Computed values

formula & symmetry & theory & result \\
\hline
NaMn4B4 & P42/n & r²SCAN & maximum local magnetic moment 2.28 Bohr magnetons; magnetic polarization J 1.03 T; absolute spin polarisation at the Fermi level 33 %; energy of the lowest non-ferromagnetic order relative to the ferromagnetic state 14 meV per magnetic atom \\
rhombohedral CInY₂ & R3̄m, #166 & r²SCAN & absorptive part of the interband relative permittivity at 0.5 eV 35; absorptive part of the interband relative permittivity at 0.75 eV 27; absorptive part of the interband relative permittivity at 1 eV 16; absorptive part of the interband relative permittivity at 1.25 eV 16; absorptive part of the interband relative permittivity at 1.5 eV 15; absorptive part of the interband relative permittivity at 2 eV 8.9 \\